Simulation summary

[Boltzmann equation in the hybrid HSE06] MnAl2O4 spinel (Fd-3m), temperature: 300: mean relative phonon linewidth at 300 K (BTE, HSE06) = 1.10 %, proportion of lattice thermal conductivity due to interband phonon tunnelling at 300 K (Boltzmann transport, HSE06) = 3.63 %
[Boltzmann equation in the hybrid HSE06] AlCrO3 (R-3), temperature: 300: mean relative phonon linewidth at 300 K (BTE, HSE06) = 0.65 %, proportion of lattice thermal conductivity due to interband phonon tunnelling at 300 K (Boltzmann transport, HSE06) = 0.96 %